DFT results

Formula; Symmetry; Functional; Width of hyperbolic range [eV]; Mean interband ε2 from 800 to 2500 nm
Au5AlSn2; C2/m; r2SCAN meta-GGA; 0.00; 56
Ba₆P₂Br₃Cl; No. 12; r²SCAN+rVV10; 0.00; 1.3
Sr2Ir3ZnSi4; P-4m2; r2SCAN meta-GGA; 0.00; 43
Y4Pt2In5; P2/m; r2SCAN meta-GGA; 0.00; 40
MgAgZn; No. 71; r2SCAN meta-GGA; 0.00; 43
AgIn₂Al; No. 160; r2SCAN meta-GGA; 0.00; 66
Ag₂Al₃; No. 2; r2SCAN meta-GGA; 0.00; 62
Sr2Ni3CuSn4; P-4m2; r2SCAN meta-GGA; 0.00; 30
Y₂Pt₃Al; No. 194; r2SCAN meta-GGA; 0.00; 33
Mg₂AgGe; No. 123; r2SCAN meta-GGA; 0.00; 43
Ba₂Au₆Sn₃; No. 189; r2SCAN meta-GGA; 0.00; 30
Ca₂NiRhSi₂; No. 115; r2SCAN meta-GGA; 0.00; 24